DFT results

Cs2MnGaS4 (Fddd, No. 70) | r²SCAN+rVV10 | net magnetization 0.0 Bohr magnetons per atom
Ca3AlN3 (P21/c), Mg on Al's site | r²SCAN with HSE06 band edges | acceptor level (0/−) above E_v 0.73 eV | acceptor level (0/−) below E_c 2.91 eV
junction between ZnCdSe (Zn fraction 0.375) and ZnMgSe (Zn fraction 0.5), pseudomorphic on Zn0.5Mg0.5Se(001) | HSE06 + spin-orbit coupling | conduction-band offset (Zn0.5Mg0.5Se minus Zn0.375Cd0.625Se) 0.793 eV | valence-band offset (Zn0.375Cd0.625Se minus Zn0.5Mg0.5Se) 0.479 eV | computed band gap E_g of Zn0.375Cd0.625Se 1.59 eV | computed band gap E_g of Zn0.5Mg0.5Se 2.86 eV
SrZn2Sb2 (P-3m1), (0001) surface | DFT (r2SCAN) | surface ionization energy 4.7 eV